Crystal, Symmetry, Functional, "Volume of the unit cell (hexagonal axes, 24 atoms) [Å³]"
rhombohedral Cs1 H6 I1, "R-3m, #166", rSCAN, 467.9